First-principles data

When CaZnPN in P4/nmm, #129 is calculated with DFT (PBEsol) (remark: without LO-TO splitting), the ω_max(Γ) is 909 cm⁻¹. When Zr3C2 in P-3m1, #164 is calculated with hybrid DFT (HSE06) (remark: without LO-TO splitting), the ω_max(Γ) is 579 cm⁻¹. We ran DFT (PBEsol) on K4PdP2S8 in P-1, #2 (remark: without LO-TO splitting) and found that its ω_max(Γ) is 588 cm⁻¹. We ran r2SCAN+D3(BJ)-ATM on strontium metaphosphate in C2/m, #12 (remark: without LO-TO splitting) and found that its ω_max(Γ) is 1030 cm⁻¹.